First-principles data

1. K2Ce2Se5 (#64): r2SCAN+rVV10 conventional cell volume 1013 Å³, number of atoms in the cell 36
2. CsPdCu4AuP2 (#123): r2SCAN volume of the conventional unit cell (Z = 1) 172.1 Å³, volume per atom 19.12 Å³
3. PbCu2O2 (#15): r2SCAN cell volume V 300.6 Å³, number of formula units Z 4
4. FePd (Pm-3m): revTPSS (remark: not the ground state) unit-cell volume 27.23 Å³, number of atoms in the cell 2
5. Sn2PtSe6 (#164): SCAN+rVV10 unit cell volume 221.6 Å³, number of atoms in the cell 9
6. BiSb3Se4Te2 (#6): PET-MAD-S 1.6+D3(BJ) (machine-learned potential) cell volume V (10 atoms) 292.9 Å³
7. Gd3O3N (#160): r2SCAN unit cell volume (hexagonal axes, 21 atoms) 308.5 Å³
8. Sr2CuInO3S (P4/nmm): PBEsol conventional cell volume 255.1 Å³, number of atoms in the cell 16, volume per atom 15.95 Å³